Calculated properties

r2SCAN with HSE06 band edges run on AgZn2AlS4 (I-42m), Li on Zn's site, in the growth that favours it most finished: E_f(q = +1, E_F = E_VBM) = 1.53 eV, E_f(q = 0, E_F = E_VBM) = 0.74 eV, E_f(q = -1, E_F = E_VBM) = 1.45 eV
r2SCAN with HSE06 band edges run on luzonite-type In0.25Ga0.75P (P-43m, cubic), Si_{Ga}, in the growth environment that most promotes this defect finished: E_f(q = +1, E_F = E_VBM) = -0.78 eV, E_f(q = 0, E_F = E_VBM) = 1.24 eV, E_f(q = -1, E_F = E_VBM) = 3.70 eV
r2SCAN+rVV10 with HSE06 band edges run on C8H13CdCl2N5O4 (P-1, triclinic), V_{Cl}, Wyckoff position 2i (0.49, 0.65, 0.1), chemical potentials set by the decomposition products finished: E_f(q = +1, E_F = E_VBM) = -1.13 eV, E_f(q = 0, E_F = E_VBM) = 2.06 eV, E_f(q = -1, E_F = E_VBM) = 4.69 eV
r2SCAN with HSE06 band edges run on Ga2AlN3 (Imm2, orthorhombic), Ga_{Al}, in the growth environment that most promotes this defect finished: E_f(q = 0, E_F = E_VBM) = 0.07 eV
r2SCAN with HSE06 band edges run on geikielite (magnesium titanate) (R-3, rhombohedral), V_{Mg}, in the growth environment that most promotes this defect finished: E_f(q = +3, E_F = E_VBM) = 0.86 eV, E_f(q = +1, E_F = E_VBM) = 2.69 eV, E_f(q = -2, E_F = E_VBM) = 6.94 eV
r2SCAN with HSE06 band edges run on Y4Zr3O12 (P-1), Co on Zr's site, site 1a at 0 0 0, in the growth that favours it most finished: E_f(q = 0, E_F = E_VBM) = 1.77 eV, E_f(q = -1, E_F = E_VBM) = 3.81 eV, E_f(q = -2, E_F = E_VBM) = 6.95 eV
r2SCAN with HSE06 band edges run on silver zinc phosphate (AgZnPO4) (P2_1/c, monoclinic), N_{O}, 4e site at (0.48, 0.54, 0.72), most favorable growth conditions for the defect finished: E_f(q = +1, E_F = E_VBM) = 4.09 eV, E_f(q = 0, E_F = E_VBM) = 3.98 eV, E_f(q = -1, E_F = E_VBM) = 6.01 eV
r2SCAN+rVV10 with HSE06 band edges run on ScSbTe3 (Pnma, orthorhombic), F_{Te}, Wyckoff position 4c at (0.49, 0.25, 0.62), growth conditions giving the defect its lowest formation energy finished: E_f(q = +1, E_F = E_VBM) = 0.62 eV, E_f(q = 0, E_F = E_VBM) = 1.55 eV, E_f(q = -1, E_F = E_VBM) = 2.23 eV
r2SCAN+rVV10 with HSE06 band edges run on hafnium disulfide (HfS2) (R-3m, rhombohedral), P_{S}, Wyckoff position 6c at (0, 0, 0.38), growth conditions giving the defect its lowest formation energy (remark: further charges may be stable) finished: E_f(q = +2, E_F = E_VBM) = 0.63 eV, E_f(q = +1, E_F = E_VBM) = 1.47 eV, E_f(q = 0, E_F = E_VBM) = 1.94 eV, E_f(q = -1, E_F = E_VBM) = 2.59 eV
r2SCAN with HSE06 band edges run on GaAl3N4 (Pmn21), C on N's site, site 2a at 0 0.17 0.39, in the growth that favours it most finished: E_f(q = 0, E_F = E_VBM) = 3.49 eV, E_f(q = -1, E_F = E_VBM) = 5.17 eV
r2SCAN with HSE06 band edges run on SrCaO2 (I41/amd), Sr vacancy, in the growth that favours it most finished: E_f(q = +1, E_F = E_VBM) = 3.51 eV, E_f(q = -1, E_F = E_VBM) = 4.08 eV, E_f(q = -2, E_F = E_VBM) = 5.56 eV
r2SCAN with HSE06 band edges run on Ca2Mg2GeSi (P4mm, tetragonal), Li_{Mg}, in the growth environment that most promotes this defect finished: E_f(q = 0, E_F = E_VBM) = 0.10 eV, E_f(q = -1, E_F = E_VBM) = 0.11 eV